Simulation summary

According to r²SCAN, against HSE06's band edges, Cd at the Al position in Al2GeTe (I-42d) has an acceptor level above the VBM of 0.51 eV and an ionization energy of the deepest defect level, measured from the nearer band edge of 0.51 eV.
According to r²SCAN, against HSE06's band edges, Co at the In position in wurtzite indium monoarsenide (P6_3mc) has an acceptor level above the VBM of 0.08 eV and an ionization energy of the deepest defect level, measured from the nearer band edge of 0.08 eV.
At the a hydrogen-like model (on r²SCAN's band mass) level, Li at the Zn position in AgZn2InS4 (Pmn2_1) (remark: a hydrogen-like estimate) shows an acceptor level above the VBM of 0.11 eV and an ionization energy of the deepest defect level, measured from the nearer band edge of 0.11 eV.
At the r²SCAN+rVV10, against HSE06's band edges level, N at the S position in molybdenum sulfoselenide (P-3m1) shows an acceptor level above the VBM of 0.21 eV, an ionization energy of the deepest defect level, measured from the nearer band edge of 0.21 eV, a defect emission peak energy of 1.04 eV and a classical carrier capture barrier ΔEb of 5.75 eV.
According to r²SCAN, against HSE06's band edges, the O interstitial in chalcopyrite copper indium selenide has an acceptor level above the VBM of 0.50 eV and an ionization energy of the deepest defect level, measured from the nearer band edge of 0.25 eV.
At the r²SCAN, against HSE06's band edges level, P on S's site in KScS2 (R-3m) shows an acceptor level above the VBM of 1.07 eV, an ionization energy of the deepest defect level, measured from the nearer band edge of 1.07 eV, an acceptor PL peak energy of 1.24 eV and a classical carrier capture barrier ΔEb of 0.76 eV.
According to r²SCAN+rVV10, against HSE06's band edges, P at the S position in LiAgSiS3 (Cc) has an acceptor level above the VBM of 1.24 eV and an ionization energy of the deepest defect level, measured from the nearer band edge of 1.24 eV.
According to r²SCAN, against HSE06's band edges, Cd at the Sc position in YSc3O6 (P2_1/m) has an acceptor level above the VBM of 0.57 eV and an ionization energy of the deepest defect level, measured from the nearer band edge of 0.57 eV.
At the r²SCAN+rVV10, against HSE06's band edges level, Ni at the In position in β-indium(II) selenide shows an acceptor level above the VBM of 0.58 eV, an ionization energy of the deepest defect level, measured from the nearer band edge of 0.58 eV, a defect emission peak energy of 0.24 eV and a classical carrier capture barrier ΔEb of 0.04 eV.
At the a hydrogen-like model (on r²SCAN's band mass) level, a Cu monovacancy in CaCu2S2 (P-3m1) (remark: a hydrogen-like estimate) shows an acceptor level above the VBM of 0.07 eV and an ionization energy of the deepest defect level, measured from the nearer band edge of 0.07 eV.